Simulation summary

Ba2SrNb3O9 in P-3m1 by MACE-MPA-0 (machine-learned potential) → cell volume 210.8 Å³, number of formula units Z 1